Computed values

Compound; Case; Functional; Remark; Result
amorphous O60Sn20Zn20; interstitial Cu atom, arithmetic mean over sites; HSE06; "this method missed its lab check; a learned potential made the glass"; "vertical charge transition level above the VBM, charge +3 to +2 1.43 eV; energy separation from the vertical +3 → +2 level up to the conduction band edge 1.07 eV; vertical charge transition level above the VBM, charge +1 to +2 0.60 eV; energy separation from the vertical +1 → +2 level up to the conduction band edge 1.90 eV"
amorphous MgAl2O4; C on O's site, mean over sites; HSE06; "this method missed its lab check; a learned potential made the glass"; "vertical charge transition level above the VBM, charge +2 to +1 4.65 eV; energy separation from the vertical +2 → +1 level up to the conduction band edge 0.53 eV; vertical charge transition level above the VBM, charge +1 to +2 0.63 eV; energy separation from the vertical +1 → +2 level up to the conduction band edge 4.54 eV; vertical charge transition level above the VBM, charge +1 to 0 4.99 eV; energy separation from the vertical +1 → 0 level up to the conduction band edge 0.18 eV"
amorphous Al2SiO5; Co on Al's site, mean over sites; HSE06; "this method missed its lab check; a learned potential made the glass; HSE06 spreads holes too much in silica"; "vertical charge transition level above the VBM, charge +1 to 0 1.75 eV; energy separation from the vertical +1 → 0 level up to the conduction band edge 4.00 eV; vertical charge transition level above the VBM, charge 0 to -1 3.97 eV; energy separation from the vertical 0 → -1 level up to the conduction band edge 1.77 eV; vertical charge transition level above the VBM, charge -1 to 0 1.22 eV; energy separation from the vertical -1 → 0 level up to the conduction band edge 4.52 eV"
amorphous N40O20Si40; Pd dopant on a Si site, arithmetic mean over sites; HSE06; "this method missed its lab check in oxides; a learned potential made the glass; only 3 of 6 sites gave a value"; "vertical charge transition level above the VBM, charge -1 to 0 0.24 eV; energy separation from the vertical -1 → 0 level up to the conduction band edge 4.64 eV"
amorphous Ga40O60; In dopant on a Ga site, arithmetic mean over sites; HSE06; "this method missed its lab check; a learned potential made the glass; only 3 of 6 sites gave a value"; "vertical charge transition level above the VBM, charge +1 to 0 1.86 eV; energy separation from the vertical +1 → 0 level up to the conduction band edge 1.93 eV; vertical charge transition level above the VBM, charge -1 to 0 2.15 eV; energy separation from the vertical -1 → 0 level up to the conduction band edge 1.57 eV"
amorphous Si4O5N2; interstitial Co, mean over sites; HSE06; "this method missed its lab check in oxides; a learned potential made the glass; HSE06 spreads holes too much in silica"; "vertical charge transition level above the VBM, charge +2 to +1 2.14 eV; energy separation from the vertical +2 → +1 level up to the conduction band edge 3.32 eV; vertical charge transition level above the VBM, charge +1 to +2 0.03 eV; energy separation from the vertical +1 → +2 level up to the conduction band edge 5.42 eV; vertical charge transition level above the VBM, charge 0 to +1 1.34 eV; energy separation from the vertical 0 → +1 level up to the conduction band edge 4.11 eV"